Li6MgV3O3H6F23 in R3, start: r²SCAN / GW (G0W0 from r2SCAN) / calculated energy band gap: 9.13 eV
Mg4GaSn(101) in P4/mmm, 11.4 Å film / r2SCAN+D3(BJ)-ATM (remark: doubtful) / D(E) averaged from about 0.2 eV below to about 0.2 eV above EF: 0.469 states/eV per atom
BaSrTi2O6(110) [perovskite (100)] with a SrTiO3(100) overlayer / r2SCAN+rVV10 / interface separation energy: 2.92 J/m² / minimum distance across the interface d_min: 1.93 Å / interface dipole potential: -2.72 eV
FePuF6 in P-1 / r2SCAN+U / 2p orbital population per F atom (occupied states): 5.6 / occupied F 2p band center relative to the valence band maximum: -5.17 eV